Simulation summary

HfZrTiPd4P4 [#6] was studied in r2SCAN, where its energy above hull (E_hull) equals 21 meV/atom, its cohesion energy equals 5.24 eV atom⁻¹, its electronic DOS g(E_F) equals 0.12 per eV per atom, its bare Sommerfeld coefficient equals 3.0 mJ/(mol K²), its ρ equals 8.08 g/cc and its formation energy per atom including spin-orbit coupling equals -0.989 eV atom⁻¹.
Within r2SCAN, CaZnGa [#194] is found to have an energy above hull (E_hull) of 27 meV/atom, a cohesion energy of 2.59 eV atom⁻¹, an electronic DOS g(E_F) of 0.40 per eV per atom, a bare Sommerfeld coefficient of 2.79 mJ/(mol K²) and a ρ of 4.58 g/cc.
Within r2SCAN, Zr5CBi3 [#193] is found to have an energy above hull (E_hull) of 28 meV/atom, a cohesion energy of 5.35 eV atom⁻¹, an electronic DOS g(E_F) of 0.67 per eV per atom, a bare Sommerfeld coefficient of 14.13 mJ/(mol K²), a ρ of 9.53 g/cc and a formation energy per atom including spin-orbit coupling of -0.548 eV atom⁻¹.
YAuAl [#187] was studied in r2SCAN, where its energy above hull (E_hull) equals 38 meV/atom, its cohesion energy equals 4.56 eV atom⁻¹, its electronic DOS g(E_F) equals 0.35 per eV per atom, its bare Sommerfeld coefficient equals 2.49 mJ/(mol K²), its ρ equals 8.18 g/cc and its formation energy per atom including spin-orbit coupling equals -0.878 eV atom⁻¹.
Ni4ZnGa [C2/m] was studied in r2SCAN, where its energy above hull (E_hull) equals 86 meV/atom, its cohesion energy equals 4.00 eV atom⁻¹, its electronic DOS g(E_F) equals 0.65 per eV per atom, its bare Sommerfeld coefficient equals 9.18 mJ/(mol K²) and its ρ equals 9.08 g/cc.
Ag5Bi2Br12 [#2] was studied in r2SCAN+rVV10, where its energy above hull (E_hull) equals 25 meV/atom, its cohesion energy equals 2.60 eV atom⁻¹, its electronic DOS g(E_F) equals 0.23 per eV per atom, its bare Sommerfeld coefficient equals 10.3 mJ/(mol K²), its ρ equals 5.78 g/cc and its formation energy per atom including spin-orbit coupling equals -0.519 eV atom⁻¹.
La3RuSb [#62] was studied in r2SCAN+rVV10, where its energy above hull (E_hull) equals 0.0 meV/atom, its cohesion energy equals 5.25 eV atom⁻¹, its electronic DOS g(E_F) equals 0.62 per eV per atom, its bare Sommerfeld coefficient equals 7.35 mJ/(mol K²), its ρ equals 7.09 g/cc and its formation energy per atom including spin-orbit coupling equals -0.816 eV atom⁻¹.
Within r2SCAN, Pd4Pt2Zn [#12] is found to have an energy above hull (E_hull) of 9 meV/atom, a cohesion energy of 4.40 eV atom⁻¹, an electronic DOS g(E_F) of 1.13 per eV per atom, a bare Sommerfeld coefficient of 18.55 mJ/(mol K²), a ρ of 14.16 g/cc and a formation energy per atom including spin-orbit coupling of -0.222 eV atom⁻¹.
Within r2SCAN, LaMnPt2 [R-3m] is found to have an energy above hull (E_hull) of 39 meV/atom, a cohesion energy of 5.61 eV atom⁻¹, an electronic DOS g(E_F) of 0.36 per eV per atom, a bare Sommerfeld coefficient of 3.40 mJ/(mol K²), a ρ of 11.44 g/cc and a formation energy per atom including spin-orbit coupling of -0.943 eV atom⁻¹.
Within r2SCAN+rVV10, Y8CAs3Se3 [R-3m] is found to have an energy above hull (E_hull) of 67 meV/atom, a cohesion energy of 5.63 eV atom⁻¹, an electronic DOS g(E_F) of 0.48 per eV per atom, a bare Sommerfeld coefficient of 17.1 mJ/(mol K²) and a ρ of 5.32 g/cc.
Within r2SCAN+U, MnGa2SbO8 [#65] is found to have an energy above hull (E_hull) of 88 meV/atom, an electronic DOS g(E_F) of 0.19 per eV per atom, a bare Sommerfeld coefficient of 5.5 mJ/(mol K²), a ρ of 5.99 g/cc and a formation energy per atom including spin-orbit coupling of -1.769 eV atom⁻¹.
Within r2SCAN, YMgRhIn3 [#51] is found to have an energy above hull (E_hull) of 0.0 meV/atom, a cohesion energy of 3.67 eV atom⁻¹, an electronic DOS g(E_F) of 0.32 per eV per atom, a bare Sommerfeld coefficient of 4.56 mJ/(mol K²) and a ρ of 7.16 g/cc.
YCo2Ga2 [P4/nmm] was studied in r2SCAN, where its energy above hull (E_hull) equals 146 meV/atom, its cohesion energy equals 4.17 eV atom⁻¹, its electronic DOS g(E_F) equals 0.69 per eV per atom, its bare Sommerfeld coefficient equals 8.15 mJ/(mol K²) and its ρ equals 7.19 g/cc.
Within r2SCAN, quaternary Heusler VCoRuSi is found to have an energy above hull (E_hull) of 18 meV/atom, a cohesion energy of 5.63 eV atom⁻¹, an electronic DOS g(E_F) of 0.31 per eV per atom, a bare Sommerfeld coefficient of 2.96 mJ/(mol K²) and a ρ of 8.14 g/cc.
Within r2SCAN, Ti4GaCN2 [P63/mmc] is found to have an energy above hull (E_hull) of 11 meV/atom, a cohesion energy of 6.25 eV atom⁻¹, an electronic DOS g(E_F) of 0.50 per eV per atom, a bare Sommerfeld coefficient of 9.44 mJ/(mol K²) and a ρ of 5.50 g/cc.
Ag4InBi [F-43m] was studied in r2SCAN, where its energy above hull (E_hull) equals 95 meV/atom, its cohesion energy equals 2.64 eV atom⁻¹, its electronic DOS g(E_F) equals 0.29 per eV per atom, its bare Sommerfeld coefficient equals 4.14 mJ/(mol K²) and its ρ equals 10.02 g/cc.
Within r2SCAN, Pt7Ag4 [#8] is found to have an energy above hull (E_hull) of 44 meV/atom, a cohesion energy of 4.67 eV atom⁻¹, an electronic DOS g(E_F) of 0.86 per eV per atom, a bare Sommerfeld coefficient of 22.3 mJ/(mol K²), a ρ of 17.09 g/cc and a formation energy per atom including spin-orbit coupling of -0.005 eV atom⁻¹.
Within r2SCAN, SrAg4Bi [#216] is found to have an energy above hull (E_hull) of 111 meV/atom, a cohesion energy of 2.84 eV atom⁻¹, an electronic DOS g(E_F) of 0.30 per eV per atom, a bare Sommerfeld coefficient of 4.32 mJ/(mol K²), a ρ of 8.98 g/cc and a formation energy per atom including spin-orbit coupling of -0.245 eV atom⁻¹.
Within r2SCAN, YIr2In7 [#139] is found to have an energy above hull (E_hull) of 12 meV/atom, a cohesion energy of 3.93 eV atom⁻¹, an electronic DOS g(E_F) of 0.47 per eV per atom, a bare Sommerfeld coefficient of 11.1 mJ/(mol K²), a ρ of 9.38 g/cc and a formation energy per atom including spin-orbit coupling of -0.408 eV atom⁻¹.
Within r2SCAN, ScMnFeB2 [#119] is found to have an energy above hull (E_hull) of 66 meV/atom, a cohesion energy of 5.34 eV atom⁻¹, an electronic DOS g(E_F) of 0.39 per eV per atom, a bare Sommerfeld coefficient of 4.55 mJ/(mol K²) and a ρ of 5.54 g/cc.
Within r2SCAN, HfPd9Sn2 [#123] is found to have an energy above hull (E_hull) of 0.0 meV/atom, a cohesion energy of 4.78 eV atom⁻¹, an electronic DOS g(E_F) of 0.18 per eV per atom, a bare Sommerfeld coefficient of 5.0 mJ/(mol K²), a ρ of 11.92 g/cc and a formation energy per atom including spin-orbit coupling of -0.631 eV atom⁻¹.
BaPt2Ga [#59] was studied in r2SCAN, where its energy above hull (E_hull) equals 39 meV/atom, its cohesion energy equals 4.93 eV atom⁻¹, its electronic DOS g(E_F) equals 0.31 per eV per atom, its bare Sommerfeld coefficient equals 2.92 mJ/(mol K²), its ρ equals 10.44 g/cc and its formation energy per atom including spin-orbit coupling equals -0.830 eV atom⁻¹.
Within r2SCAN, Ni2Pd3 [#15] is found to have an energy above hull (E_hull) of 47 meV/atom, a cohesion energy of 4.29 eV atom⁻¹, an electronic DOS g(E_F) of 0.87 per eV per atom, a bare Sommerfeld coefficient of 10.30 mJ/(mol K²) and a ρ of 10.78 g/cc.
InGa4 [#69] was studied in r2SCAN, where its energy above hull (E_hull) equals 125 meV/atom, its cohesion energy equals 2.63 eV atom⁻¹, its electronic DOS g(E_F) equals 0.35 per eV per atom, its bare Sommerfeld coefficient equals 4.10 mJ/(mol K²) and its ρ equals 6.65 g/cc.